Calculated properties

compound	space group	theory	result
triclinic H5P3O5Cl4	P1, triclinic	r2SCAN+D3	cell volume (Z = 1) 284.8 Å³; volume per atom 16.75 Å³
rhombohedral In2GaAl2N5	R3m, rhombohedral	SevenNet-0 (machine-learned potential)	conventional cell volume (hexagonal axes) 389.1 Å³; number of atoms in the cell 30
rhombohedral YIn6HfO12	R-3, rhombohedral	r2SCAN	unit-cell volume (hexagonal axes, 60 atoms) 816.6 Å³; volume per atom 13.61 Å³
monoclinic Ba3Sc2Bi4	C2/m, monoclinic	PBEsol	conventional cell volume 673.0 Å³; number of atoms in the cell 18
cubic Pt6CuPb	Fm-3m, cubic	r2SCAN+rVV10	volume of the unit cell (32 atoms) 500.5 Å³; volume per atom 15.64 Å³
monoclinic In2Ga2Te5Se	Cm, monoclinic	PET-OMat-S+D3(BJ) (machine-learned potential)	volume of the conventional unit cell 610.6 Å³; number of formula units Z 2
tetragonal RuSn2	I4/mcm, tetragonal	vdW-DF-cx	unit-cell volume 232.0 Å³; number of formula units Z 4
tetragonal Sr2ScVO6	P4/mmm, tetragonal	PET-OMAD-S (machine-learned potential)	volume of the conventional unit cell (10 atoms) 121.9 Å³